DFT results

crystal & symmetry & functional & result \\
\hline
rhombohedral CeFrS2 & R-3m & r2SCAN+rVV10 & conventional cell volume (hexagonal axes) 387.6 Å³; number of formula units Z 3 \\
wurtzite GaN & P63mc & SCAN & conventional cell volume (Z = 2) 46.77 Å³; volume per atom 11.69 Å³ \\
tetragonal SnCd2GeAs4 & I-4 & r2SCAN+rVV10 & conventional cell volume 422.9 Å³; number of formula units Z 2; volume per atom 26.43 Å³ \\
AgAl5S8 & C2 & r2SCAN+rVV10 & conventional cell volume 590.8 Å³; number of formula units Z 2; volume per atom 21.10 Å³ \\
Pb2ZrSnO6 & P4mm & PBE & conventional cell volume 145.9 Å³; number of formula units Z 1 \\
CsKH2F4 & I422 & PBE+D3 & conventional cell volume 265.5 Å³; number of formula units Z 2 \\
HfFe3Al2 & Cmmm & MACE-MPA-0 (machine-learned potential) & conventional cell volume (Z = 2) 157.9 Å³; volume per atom 13.16 Å³ \\
cubic CdS & F-43m & PET-OMAD-S (machine-learned potential) & conventional cell volume 198.0 Å³; number of atoms in the cell 8; volume per atom 24.74 Å³ \\